formula; symmetry; system; theory; remark; result
monoclinic HfO2; P21/c; Gd on Hf's site; r2SCAN with HSE06 band edges; -; "zero-phonon line energy E_ZPL for capture of an electron by the defect with charge 0 4.95 eV; reorganisation energy λ for electron capture by a centre of charge 0 1.04 eV; mean energy of the phonons coupled to electron capture by a center of charge 0 49 meV; lower bound on the Huang–Rhys factor S for electron capture in charge state 0 21.3; classical barrier for nonradiative electron capture in the 0 charge state 3.70 eV; luminescence band maximum for radiative capture of an electron by the defect with charge 0 3.92 eV"
Mg₂GeO₄; Imma; point defect N_O, 8i site at (0.22, 0.25, 0.0); r2SCAN with HSE06 band edges; further charges may be stable; "E_ZPL (hole capture, initial charge -1) 2.66 eV; reorganization energy for hole capture by the q = -1 defect 1.15 eV; average vibrational quantum for hole capture by a center of charge -1 63 meV; lower limit of the Huang-Rhys parameter for hole capture at q = -1 18.1; classical barrier for nonradiative hole capture in charge state -1 0.50 eV; vertical emission energy for radiative hole capture by the -1 state 1.51 eV"
GeSb₂Te₄; R3m; point defect Sbᵢ; r2SCAN+rVV10 with HSE06 band edges; further charges may be stable; "E_ZPL (hole capture, initial charge +2) 0.25 eV; reorganization energy for hole capture by the q = +2 defect 0.13 eV"
GeO; Pca2₁; point defect Geᵢ; r2SCAN+rVV10 with HSE06 band edges; -; "E_ZPL (hole capture, initial charge -1) 1.79 eV; reorganization energy for hole capture by the q = -1 defect 0.65 eV; vertical emission energy for radiative hole capture by the -1 state 1.14 eV; FWHM at 300 K of the luminescence from hole capture by a centre of charge -1 0.46 eV"
Hf₃SiO₈; I4̄2m; point defect Siᵢ; r2SCAN with HSE06 band edges; -; "E_ZPL (hole capture, initial charge -1) 4.57 eV; reorganization energy for hole capture by the q = -1 defect 1.22 eV; average vibrational quantum for hole capture by a center of charge -1 52 meV; lower limit of the Huang-Rhys parameter for hole capture at q = -1 23.2; classical barrier for nonradiative hole capture in charge state -1 2.31 eV; vertical emission energy for radiative hole capture by the -1 state 3.35 eV"
Al₄TiO₈; C2/m; point defect N_O, 4i site at (0.44, 0, 0.08); r2SCAN with HSE06 band edges; further charges may be stable; "zero-phonon line energy E_ZPL for capture of an electron by the defect with charge 0 2.12 eV; reorganisation energy λ for electron capture by a centre of charge 0 1.43 eV; mean energy of the phonons coupled to electron capture by a center of charge 0 73 meV; lower bound on the Huang–Rhys factor S for electron capture in charge state 0 19.5; classical barrier for nonradiative electron capture in the 0 charge state 0.08 eV"
Ge₅Si₁₁; Cm; point defect V_Ge, 2a position with (x, y, z) = (0.87, 0, 0.06); r2SCAN with HSE06 band edges; -; "E_ZPL (hole capture, initial charge -1) 0.57 eV; reorganization energy for hole capture by the q = -1 defect 0.17 eV; average vibrational quantum for hole capture by a center of charge -1 22 meV; lower limit of the Huang-Rhys parameter for hole capture at q = -1 7.5; classical barrier for nonradiative hole capture in charge state -1 0.24 eV; vertical emission energy for radiative hole capture by the -1 state 0.40 eV"
zinc-blende AlSb; -; point defect V_Sb; r2SCAN+rVV10 with HSE06 band edges; further charges may be stable; "zero-phonon line energy E_ZPL for capture of an electron by the defect with charge 0 0.96 eV; reorganisation energy λ for electron capture by a centre of charge 0 0.38 eV; mean energy of the phonons coupled to electron capture by a center of charge 0 20 meV; lower bound on the Huang–Rhys factor S for electron capture in charge state 0 18.8; classical barrier for nonradiative electron capture in the 0 charge state 0.21 eV; luminescence band maximum for radiative capture of an electron by the defect with charge 0 0.57 eV"
Mg2SnSiP4; I-4; O on P's site; r2SCAN with HSE06 band edges; -; "E_ZPL (hole capture, initial charge -1) 1.28 eV; reorganization energy for hole capture by the q = -1 defect 0.42 eV; average vibrational quantum for hole capture by a center of charge -1 29 meV; lower limit of the Huang-Rhys parameter for hole capture at q = -1 14.4; classical barrier for nonradiative hole capture in charge state -1 0.45 eV; vertical emission energy for radiative hole capture by the -1 state 0.87 eV"
Au(SeO₃)Cl; P1̄; point defect N_O, 2i site at (0.09, 0.0, 0.68); r2SCAN+rVV10 with HSE06 band edges; -; "E_ZPL (hole capture, initial charge -1) 2.17 eV; reorganization energy for hole capture by the q = -1 defect 0.37 eV; average vibrational quantum for hole capture by a center of charge -1 68 meV; classical barrier for nonradiative hole capture in charge state -1 2.17 eV; vertical emission energy for radiative hole capture by the -1 state 1.79 eV; FWHM at 300 K of the luminescence from hole capture by a centre of charge -1 0.40 eV"
α-Ge; -; point defect Feᵢ; r2SCAN with HSE06 band edges; further charges may be stable; "E_ZPL (hole capture, initial charge 0) 0.46 eV; reorganization energy for hole capture by the q = 0 defect 0.20 eV; average vibrational quantum for hole capture by a center of charge 0 25 meV; vertical emission energy for radiative hole capture by the 0 state 0.26 eV"
ZnSO₄; Pnma; point defect Li_Zn; r2SCAN with HSE06 band edges; "further charges may be stable; By its imaginary polar vibration the perfect crystal would distort at 0 K, and these numbers are for the undistorted form"; "zero-phonon line energy E_ZPL for capture of an electron by the defect with charge 0 4.81 eV; reorganisation energy λ for electron capture by a centre of charge 0 1.74 eV; mean energy of the phonons coupled to electron capture by a center of charge 0 85 meV; classical barrier for nonradiative electron capture in the 0 charge state 1.35 eV; luminescence band maximum for radiative capture of an electron by the defect with charge 0 3.07 eV; 300 K emission peak width (FWHM) for capture of a CBM electron by the 0 charge state 0.94 eV"